Simulation summary

Hg7Se3Te4 [Cm, monoclinic], Ga(Hg) defect (site 6 of 7), substituted fraction x = 1/21 by r²SCAN+SOC (remark: doubtful: it includes the strain energy of another functional's geometry) => substitution energy -0.2 eV